With r2SCAN, we obtain for VFe6Al (P4/mmm) a net magnetic moment of 1.62 μB per atom. With r2SCAN, we obtain for Rh$_2$Al$_3$ (No. 139) a volume of 13.7 Å³ per atom. Calculations on D022 VNi3 (I4/mmm) (+2.25% shear strain between [100] and [001]) with PET-OMat-S (machine-learned potential) yield a lowest optical phonon at the zone centre (negative if imaginary) of 201.5 cm⁻¹. With r2SCAN, we obtain for a neutral Mg-on-Rh antisite defect in MgRh$_3$Zn$_2$O$_8$ (No. 166) (28-site supercell, all Δμ = 0 relative to the elemental phases) a formation energy of -3.46 eV.